Within PBEsol+DMFT, hexagonal C2CdGeTi4 in P-6m2 is found to have an electronic specific-heat coefficient γ of 8.040 mJ/(mol K²).
AlB2-type TiB2 in P6/mmm was studied in PBEsol+DMFT, where its electronic specific-heat coefficient γ equals 1.143 mJ/(mol K²). Experimentally, it has a Sommerfeld coefficient of 1.08 mJ/(mol K²).
trigonal V2W in P-3m1 was studied in PBEsol+DMFT, where its electronic specific-heat coefficient γ equals 12.759 mJ/(mol K²).
Within PBEsol+DMFT, Co4NiPt4Cu in Cm is found to have an electronic specific-heat coefficient γ of 197.5 mJ/(mol K²).
Within PBEsol+DMFT, Co2NiSi3P6 in C2 (at 4 GPa) is found to have an electronic specific-heat coefficient γ of 17.47 mJ/(mol K²).
Within PBEsol+DMFT, hexagonal Co2Cu3Zr3 in P-62m is found to have an electronic specific-heat coefficient γ of 20.528 mJ/(mol K²).
Within PBEsol+DMFT, a (110) slab of tetragonal CN4Nb4Ta in I4mm (film thickness 4.4 Å) is found to have an electronic specific-heat coefficient γ of 10.97 mJ/(mol K²).
tetragonal C4CoFeMn2 in I-4 (-3.6% [001] uniaxial strain) was studied in PBEsol+DMFT, where its electronic specific-heat coefficient γ equals 25.776 mJ/(mol K²).